Q: What does PBEsol give for InAlSe3 (Cc)?
A: The minimum optical phonon frequency ω_min at the Γ point (imaginary modes negative) is 44.71 1/cm.

Q: What does r2SCAN give for Sc3GeSe2 (Immm)?
A: The minimum optical phonon frequency ω_min at the Γ point (imaginary modes negative) is 112.4 1/cm.

Task: estimate the r2SCAN result for hexagonal ScTlSSe (P-6m2).
Answer: minimum optical phonon frequency ω_min at the Γ point (imaginary modes negative) 33.32 1/cm, direction-averaged optical dielectric constant 8.395 and directionally averaged long-wavelength refractive index 2.897

Q: What does PET-MAD-S 1.6 (machine-learned potential) give for orthorhombic AlB4N3P2 (Imm2)?
A: The minimum optical phonon frequency ω_min at the Γ point (imaginary modes negative) is 132.9 1/cm.

Task: estimate the PBEsol result for tetragonal Co2PtNi (I4/mmm) (-3% biaxial strain in the (100) plane, other dimensions held).
Answer: minimum optical phonon frequency ω_min at the Γ point (imaginary modes negative) 184.9 1/cm

Task: estimate the PBEsol result for hexagonal Ta4V3 (P6/mmm).
Answer: minimum optical phonon frequency ω_min at the Γ point (imaginary modes negative) 104.9 1/cm

Task: estimate the MACE-MPA-0 (machine-learned potential) result for MnCo (Pm-3m) (+3.6% biaxial strain in the (110) plane).
Answer: minimum optical phonon frequency ω_min at the Γ point (imaginary modes negative) 187.4 1/cm

Task: estimate the PET-OMat-S (machine-learned potential) result for orthorhombic ordered Cd0.75Hg0.25S (Cmmm) (on the lattice of Mg3HgS4).
Answer: minimum optical phonon frequency ω_min at the Γ point (imaginary modes negative) 40.37 1/cm

Task: estimate the PET-OMat-S (machine-learned potential) result for tetragonal SrZnBiSb (I4/mmm).
Answer: minimum optical phonon frequency ω_min at the Γ point (imaginary modes negative) -62.99 1/cm

Q: What does r2SCAN give for trigonal TiNbNi2Zn2 (P-3m1) (at 20 GPa)?
A: The minimum optical phonon frequency ω_min at the Γ point (imaginary modes negative) is 107.6 1/cm.

Task: estimate the PBEsol result for tetragonal MoPtAl2 (P4/mmm) (on the lattice of MoCuAl2) (remark: doubtful: differences from other cells or methods may come from unequal k-meshes, smearings or other settings).
Answer: minimum optical phonon frequency ω_min at the Γ point (imaginary modes negative) 130.3 1/cm

Task: estimate the HSE06 result for tetragonal InTl2 (I4/mmm).
Answer: minimum optical phonon frequency ω_min at the Γ point (imaginary modes negative) 30.53 1/cm